Simulation summary

CoNi8 in I4/mmm, double counting: fixed, bands: r2scan, kelvin: 600
functional: r²SCAN+DMFT at 600 K with a fixed double counting
proportion of states on the magnetic ions at the poorer edge of the DMFT band gap, defined as 0 if the gap is absent or set by a broad band: 0.00 %
site-averaged persistent magnetic moment μ_Co in DMFT: 1.07 μ_B

fluorite-type PtSn2 in Fm-3m, dilute Te solute
functional: DFT-r2SCAN
remark: it replaces Sn
solution energy at the solubility limit: 1.39 eV
volume change: 5.2 Å³ per solute atom

GaTeCl in Pbca, (001) surface
functional: r²SCAN+rVV10
valence band maximum below the vacuum level: 6.95 eV

GaAl3CdZnO8 in P-1, no. 2
functional: DFT-r2SCAN
average volume per atom: 10.2 Å3/atom

TcCl3 homobilayer
functional: r²SCAN+rVV10
remark: this method failed a lab check: normal stiffness
normal stiffness per unit area: 57.1 GPa/nm

Zn2Pt4Rh3 in C2/m, no. 12
functional: DFT-r2SCAN
4d orbital population per Rh atom (occupied states): 8.3
mean energy of the filled rhodium 4d states measured from the Fermi level: -2.62 eV
5d orbital population per Pt atom (occupied states): 9.0
mean energy of the filled platinum 5d states measured from the Fermi level: -3.63 eV
3d orbital population per Zn atom (occupied states): 10
mean energy of the filled zinc 3d states measured from the Fermi level: -7.24 eV

FeSrB in P4/nmm, no. 129
functional: r²SCAN+rVV10
area-normalized exfoliation energy: 71.5 meV Å⁻²
E_exf per atom: 163 meV per atom
Fermi-level DOS of the isolated layer: 0.68 per eV per atom
monolayer work function: 3.12 eV
net magnetic moment of the monolayer: 1.58 μB per formula unit

Sc2Cu2Zn3 in C2/m, (010) surface, ending in Sc2Cu2Zn3 over Sc2Cu2Zn3
functional: DFT-r2SCAN
Sc surface-atom displacement along the outward normal, referenced to the slab center: -0.13 Å
Cu surface-atom displacement along the outward normal, referenced to the slab center: -0.03 Å
Zn surface-atom displacement along the outward normal, referenced to the slab center: -0.05 Å

PtSr2GeN in P21/m, no. 11
functional: DFT-r2SCAN
elastic constant C46: -2.4 GPa

ScAgGe2 in P4/nmm
functional: DFT-HSE06
calculated VBM–CBM gap: 0.00 eV

MgN2H6Cl2 in C2/m, no. 12, Li substitutional on Mg (Li(Mg))
functional: DFT-HSE06
remark: The perfect crystal gains by a distortion that a defect or a carrier set off in another calculation, so it is probably unstable at 0 K, and these numbers are for the undistorted form
acceptor ionization energy (1-/0): 0.90 eV
transition level ε(1-/0) measured down from the CBM: 5.47 eV

BeMg2Br6 in C2/c, no. 15
functional: r²SCAN+rVV10
energy above the hull (EAH): 86 meV per atom
atomization energy per atom: 3.26 eV/atom
ρ: 3.36 g/cm³